DFT results

We ran PBEsol on tetragonal Al4Ca (space group I4/mmm, no. 139) and found that its shear elastic modulus is 23 GPa and its Young's modulus is 61 GPa.

When a self-trapped hole (STH) in triclinic Cu2S3SeSnZn (space group P1, no. 1) is calculated with r2SCAN (remark: no self-trapped carrier was found), the E_trap is 0.00 eV.

We ran SOGGA on rhombohedral O2PdRh (space group R-3m, no. 166) and found that its volume per atom is 11.7 Å³/atom.

When triclinic CCe3I5 (space group P-1, no. 2) is calculated with r²SCAN+U shifted to the HSE06 gap, the computed onset–gap separation (E_onset − E_gap) is 0.12 eV, the direct-transition absorption coefficient α(589 nm) is 13 per μm and the ideal solar cell efficiency for a 0.5 μm thick absorber with direct absorption only is 18.5 %.

We ran r2SCAN on cubic CrMnRhZn (space group F-43m, no. 216) and found that its Cr 3d contribution to N(EF) in states per eV per Cr atom is 0.32, its Mn 3d contribution to N(EF) in states per eV per Mn atom is 0.21, its Rh 4d contribution to N(EF) in states per eV per Rh atom is 0.34 and its Zn 3d contribution to N(EF) in states per eV per Zn atom is 0.008.

We ran r²SCANh on Sr2Pt3O8 (space group R-3m) and found that its computed E_gap is 2.01 eV.

When orthorhombic AlV6Zn (space group Amm2, no. 38) is calculated with r2SCAN, the plasma frequency is 1.91 eV, the rms band velocity at the Fermi level is 1.58 ×10⁵ m/s, the figure of merit ρ0λ is 23.3 ×10⁻¹⁶ Ω m², the ħω_p,min is 1.75 eV, the highest plasma frequency ωp in any direction is 2.09 eV and the product of resistivity and electron mean free path along the most favourable axis is 19.9 ×10⁻¹⁶ Ω m².

We ran HSE06 on monoclinic LaSSe (space group P2_1/c, no. 14) and found that its computed E_gap is 0.32 eV.

We ran PET-MAD-S 1.6 (machine-learned potential) on hexagonal B2Rh3Sc (space group P6/mmm, no. 191) (at the lattice parameters of YRh3B2) and found that its lowest optical-branch frequency at the BZ center (negative for an imaginary mode) is 12.96 1/cm.

We ran GLLB-SC on trigonal F6Tl2Zr (space group P-3m1, no. 164) (P = 7.5 GPa) and found that its computed Eg (direct) is 7.495 eV.

When Hf incorporated on the Sc sublattice (Hf_Sc) in monoclinic F8Sc2Sr (space group C2/m, no. 12) is calculated with r²SCAN with HSE06 band edges (remark: further charges may be stable), the number of unpaired electrons (q = +1) is 0.00 and the number of unpaired electrons (q = 0) is 1.

We ran r²SCAN+U+rVV10 on K3Mn2GeCl9 (space group P-3m1) and found that its magnetization M is 0.00 μB per atom.

When hole transport in wurtzite InSb (space group P6_3mc, no. 186) is calculated with r²SCAN + spin-orbit coupling (remark: The undoped crystal's own electrons and holes change the coefficient by 10 μV/K or more up to 10¹⁹ per cm³ at 300 K, up to 10¹⁹ at 600 K and up to 10¹⁹ at 900 K, and the second set's often at heavier doping and lower temperature too. Those values, of which some even have their sign reversed, hang on the gap, and on giving electrons and holes the same relaxation time. r2SCAN can close a real gap. HSE06 gives these bands a gap of 0.12 eV), the (S²σ/τ)_max at T = 300 K subject to abs(S) ≥ 100 μV/K is 2.8 ×10¹⁰ W/(m K² s) and the (S²σ/τ)_max at T = 900 K subject to abs(S) ≥ 100 μV/K is 18 ×10¹⁰ W/(m K² s).

When monoclinic CCoFeGe2Y2 (space group Cm, no. 8) is calculated with r2SCAN, the ρλ product along the least favorable axis is 47.4 ×10⁻¹⁶ Ω m².

We ran r2SCAN on InVO4 (space group C2/m) and found that its computed E_gap is 2.33 eV.

We ran r²SCAN+rVV10 on silicon-carbon-nitrogen-hydrogen glass (43 at.% Si, 21 at.% C, 27 at.% N and 9 at.% H, mass density 2.811 g cm⁻³) (remark: a learned potential made the glass; this method failed its lab check; its conductivities tend to be low) and found that its κAF(600 K) is 1.66 W/m·K.

When orthorhombic Cu4La2Zn5 (space group Fmmm, no. 69) is calculated with r2SCAN, the unscreened plasma energy of the conduction electrons is 4.04 eV, the minimum unscreened plasma energy over polarizations is 3.55 eV, the lowest plasmon energy is 12.30 eV, the plasmonic quality factor −ε1/ε2 at 633 nm is 0.30, the percentage of solar radiation absorbed by an opaque slab is 37 % and the daylight transmittance of a 10 nm film is 27 %.

When interstitial I in ScI3 (space group R-3) (in the growth that favours it most) is calculated with r²SCAN+rVV10 with HSE06 band edges, the defect formation energy at mid-gap is 3.01 eV.

We ran HSE06 on the C–Sn complex (C_O–Sn_Hf) in monoclinic HfO2 (remark: some electrons of C_O–Sn_Hf(-4) may be the host's own) and found that its metastable ε(3−/4−) − Ev is 5.40 eV and its metastable Ec − ε(3−/4−) is 0.29 eV.

We ran r2SCAN on monoclinic BaInMg (space group C2/m, no. 12) and found that its real part of the dielectric function at 633 nm is -1.5 and its imaginary part of the dielectric function at 633 nm is 19.

When the (103) surface of W2Mo3 (space group I4/mmm) is calculated with r2SCAN, the vacuum work function is 4.26 eV.

When NiFeGaO4 (space group Imma) (at 600 K) is calculated with r²SCAN+U, the frequency below which phonons contribute 50% of κL is 74 1/cm and the frequency below which phonons contribute 90% of κL is 209 1/cm.

We ran PBEsol on rhombohedral BaRhSiSr (space group R3m, no. 160) and found that its formation energy per atom is -0.52 eV atom⁻¹.

When the (001) surface of ZrCuGeP (space group P4/nmm) (ending in 2 Cu over P and, on the other side, ending in P over Zr) is calculated with r2SCAN, the mean surface energy γ is 1.63 J m⁻² and the average isotropic surface stress (positive = tensile) is 1.2 N/m.

We ran r2SCAN on tetragonal InRh2W (space group P4/mmm, no. 123) and found that its compression modulus is 221 GPa.

We ran r²SCAN+U on rhombohedral CoCrLa2O6 (space group R-3, no. 148) and found that its phonon cut-off frequency ν_max is 709 1/cm, its mean vibrational frequency is 336 1/cm, its equivalent Debye temperature for the first phonon frequency moment is 644 K, its maximum phonon gap width Δω_max is 71 1/cm, its zero-point vibrational energy (ZPVE) is 62.4 meV per atom and its specific isochoric heat capacity cv at T = 298 K is 0.405 J/(g K).

When hole transport in triclinic AgBi3O10P2 (space group P1, no. 1) is calculated with r²SCAN + spin-orbit coupling, the 600 K Seebeck coefficient when doped to 1e+18 carriers per cubic centimeter is 745 μV/K, the 600 K Seebeck coefficient when doped to 1e+19 carriers per cubic centimeter is 547 μV/K, the 600 K Seebeck coefficient when doped to 1e+20 carriers per cubic centimeter is 349 μV/K and the 600 K Seebeck coefficient when doped to 1e+21 carriers per cubic centimeter is 152 μV/K.

When monoclinic Se4Te3 (space group C2/m, no. 12) is calculated with HSE06 + spin-orbit coupling, the intrinsic S at T = 300 K (DOS scattering model) is -7 μV/K, the intrinsic S at T = 600 K (DOS scattering model) is -7 μV/K and the intrinsic S at T = 900 K (DOS scattering model) is -8 μV/K.

We ran r2SCAN on Ga2(SeO3)3 (space group P63/m) and found that its mean Bader atomic volume of gallium is 7.1 Å^3, its mean Bader atomic volume of selenium is 14.9 Å^3 and its mean Bader atomic volume of oxygen is 14.4 Å^3.

We ran r2SCAN on tetragonal AgFSeSn (space group P4/nmm, no. 129) and found that its effective hole mass parallel to the ab plane is 0.38 m_0 and its mh* along c is 22 m_0.

We ran r²SCAN+rVV10 on cubic Bi2La6NO (space group Fm-3m, no. 225) and found that its 11 component of the elastic stiffness tensor in Voigt notation is 139 GPa, its 12 component of the elastic stiffness tensor in Voigt notation is 46.3 GPa and its 44 component of the elastic stiffness tensor in Voigt notation is 33.8 GPa.

When BaAuSi (space group P213) is calculated with r2SCAN, the shear elastic modulus is 25.6 GPa, the Young's modulus is 67.6 GPa, the Poisson ratio (ν) is 0.32, the mass density is 7.57 g cm⁻³, the bulk modulus is 62.8 GPa and the universal anisotropy index (5G_V/GR + KV/KR − 6) is 0.28.